First-principles data

Q: What does r2SCAN+rVV10 give for hexagonal SnSeS in P63mc (at T = 600 K)?
A: The median speed (heat carriers along the best direction) is 2.2 km/s and the median lifetime (heat carriers along the best direction) is 5.5 ps.

Task: estimate the r²SCAN result for HP-KB3O5 in C2/c (at T = 300 K).
Answer: median speed (heat carriers along the best direction) 2.5 km/s and median lifetime (heat carriers along the best direction) 1.7 ps

Task: estimate the r²SCAN result for monoclinic KSmPdO3 in C2/m (at T = 300 K).
Answer: median speed (heat carriers along the best direction) 2.7 km/s and median lifetime (heat carriers along the best direction) 13 ps

Task: estimate the r2SCAN+rVV10 result for V2O5 in Pnma (at 300 K).
Answer: median speed (heat carriers along the best direction) 2.4 km/s and median lifetime (heat carriers along the best direction) 2.6 ps

Task: estimate the r²SCAN result for monoclinic RbAu(SeO4)2 in C2/m (at T = 300 K).
Answer: median speed (heat carriers) 1.8 km/s

Task: estimate the r2SCAN+rVV10 result for Ba2ScAlSe5 in Cmc21 (at 300 K).
Answer: median speed (heat carriers along the worst direction) 1.5 km/s and median lifetime (heat carriers along the worst direction) 24 ps

Q: What does r²SCAN give for tetragonal Ba3Hf2O5S2 in I4/mmm (at T = 600 K)?
A: The median speed (heat carriers along the best direction) is 2.0 km/s and the median lifetime (heat carriers along the best direction) is 2.9 ps.

Task: estimate the r²SCAN result for monoclinic BaPd(SeO3)2 in C2/c (at T = 300 K).
Answer: median speed (heat carriers along the best direction) 1.6 km/s and median lifetime (heat carriers along the best direction) 2.3 ps

Task: estimate the r2SCAN+rVV10 result for MnPtSe4 in C2/m (at 600 K).
Answer: median speed (heat carriers along the best direction) 1.9 km/s and median lifetime (heat carriers along the best direction) 9.8 ps

Task: estimate the r²SCAN result for KAu(IO3)4 in P1 (at 300 K).
Answer: median speed (heat carriers along the worst direction) 0.89 km/s and median lifetime (heat carriers along the worst direction) 6.7 ps

Task: estimate the r²SCAN result for Sm3AgSiS7 in P63 (at 600 K).
Answer: median speed (heat carriers along the best direction) 1.8 km/s and median lifetime (heat carriers along the best direction) 4.2 ps

Q: What does r2SCAN+U give for tetragonal BaCaMn2O5 in P4/mmm (at T = 300 K)?
A: The median speed (heat carriers along the best direction) is 2.8 km/s and the median lifetime (heat carriers along the best direction) is 6.4 ps.

Q: What does r2SCAN+rVV10 give for orthorhombic BaAl2Se4 in Cccm (at T = 300 K)?
A: The median speed (heat carriers along the worst direction) is 1.3 km/s and the median lifetime (heat carriers along the worst direction) is 17 ps.

Q: What does r²SCAN give for orthorhombic TmPS in Pnma (at T = 300 K)?
A: The median speed (heat carriers along the worst direction) is 1.8 km/s and the median lifetime (heat carriers along the worst direction) is 20 ps.

Task: estimate the r2SCAN+rVV10 result for KMgAs in P4/nmm (at 300 K).
Answer: median speed (heat carriers along the best direction) 2.0 km/s and median lifetime (heat carriers along the best direction) 9.2 ps

Q: What does r2SCAN+rVV10 give for orthorhombic Ba2YGaTe5 in Cmc21 (at T = 300 K)?
A: The median speed (heat carriers along the worst direction) is 1.1 km/s and the median lifetime (heat carriers along the worst direction) is 25 ps.